| crystal | space group | case | method | remark | result |
|---|---|---|---|---|---|
| MgCd2Zn4S7 | #8 | Cl-on-S substitution (ClS) (site 6 of 7), site fraction 1/14 | HSE | - | substitution energy E_sub 1.46 eV |
| BaCaMg2Ge2 | P-3m1 | - | r²SCAN | - | interband absorption onset energy 0.42 eV; solar absorptivity of the opaque material 55 %; light transmittance τv of a 10 nm layer 25 %; hyperbolic spectral bandwidth Δ(ħω) 0.00 eV; interband ε2 averaged over 800–2500 nm 5.8 |
| orthorhombic Ir2Si(010) deposited on ferroelectric orthorhombic hafnium oxide (100) | - | - | r2SCAN+rVV10 | - | shortest distance across the interface 1.72 Å; interface dipole potential 0.464 eV |
| Na2ZnSnSe4 | #121 | start: r²SCAN | G0W0@r2SCAN | - | G0W0-corrected r2SCAN minimum direct band gap 3.09 eV; r2SCAN-based G0W0 direct–fundamental gap difference 0.23 eV |
| BiTaO4 | #141 | - | PET-MAD-S 1.6 (machine-learned potential) | - | c44 30.79 GPa; VRH Poisson's ratio 0.356; longitudinal acoustic velocity (polycrystalline average) 4.548 km s⁻¹; transverse elastic wave velocity in the polycrystal 2.148 km s⁻¹; Debye temperature ΘD from the average sound velocity 287.7 K |
| Ba4SrFeOs2O12 | #166 | - | r2SCAN+U | - | elastic shear modulus 61 GPa; Young's modulus 157 GPa |
| fcc platinum(111) deposited on rhombohedral RbDyS2(0001), coincidence cell 2 | - | - | r2SCAN+rVV10 | this method failed a lab check: work of separation | interface separation energy 0.534 J/m^2 |
| BaCaAg2As2 | P-3m1 | +2% biaxial strain in the (11-20) plane, other dimensions held | PET-MAD-S 1.6 (machine-learned potential) | - | strain energy Es 7.117 meV/atom; mean in-plane normal stress in the tension-positive convention 2.191 GPa |
| La2CoRu3 | #166 | - | r²SCAN | - | magnetisation μ0M 0.089 T; spin polarization at EF -34 % |
| AgBiSCl2 | #63 | - | r²SCAN | - | occupied S 3p band center relative to the valence band maximum -3.10 eV; Cl 3p electron count per atom (filled states) 5.5; occupied Cl 3p band center relative to the valence band maximum -3.19 eV |
| Sc2TcH6 | Fm-3m | - | r²SCAN | - | E_f -0.56 eV atom⁻¹ |
| KPF6 | #148 | valence-band holes | r2SCAN with spin–orbit coupling | The holes are so heavy that they may hop rather than move in bands, which the calculation assumes | Seebeck coefficient at 600 K and a carrier concentration of 1e+18 cm⁻³ 836 μV K⁻¹; Seebeck coefficient at 600 K and a carrier concentration of 1e+19 cm⁻³ 638 μV K⁻¹; Seebeck coefficient at 600 K and a carrier concentration of 1e+20 cm⁻³ 440 μV K⁻¹; Seebeck coefficient at 600 K and a carrier concentration of 1e+21 cm⁻³ 245 μV K⁻¹ |